| compound | symmetry | theory | remark | ΔH_mix relative to MgCdCl2 (R-3m) and MgZnCl2 (R-3m) [meV/atom] |
|---|---|---|---|---|
| CdZn2Mg3Cl6 | C2/m | DFT (LDA) | doubtful: it includes the strain energy of another functional's geometry | -11.06 |